DFT results

With DFT-HSE06, we obtain for ZrLaBa2O6 (C2/m) a density of electronic states g(E) within roughly 0.4 eV on either side of the Fermi level of 0.800 states/eV per atom.